First-principles data

Neutral antisite Au on the Sc sublattice (14-fold site) in MgSc₃Au₂ in P4/mmm (54-atom supercell) was studied in vdW-DF-C09, where its DOS within ~0.4 eV of EF equals 0.835 states/eV per atom.